First-principles data

| formula | symmetry | case | functional | result |
|---|---|---|---|---|
| tetragonal dirubidium chromium tetrachloride | I4/mmm, No. 139 | - | r²SCAN+U+rVV10 | theoretical whole band gap of the insulating spin 5.73 eV |
| tetragonal iron(II) fluoride (101) on an orthorhombic disilicon dinitride oxide (100) substrate | - | - | r²SCAN+rVV10 with HSE06 band edges | valence offset (film less substrate) 2.55 eV; conduction offset (film less substrate) -0.39 eV |
| Al4As2O9 | Pbam | at 600 K | r²SCAN | frequency below which heat is carried (50%) 81 cm-1; frequency below which heat is carried (90%) 302 cm-1 |
| orthorhombic Co₄Ni | Immm, No. 71 | (001) surface plane, 12.2 Å film | PBEsol+DMFT | largest lasting moment of a d shell in the paramagnet 1.302 μB; largest instantaneous moment of a d shell 1.783 μB; mass enhancement of the quasiparticles 2.568 |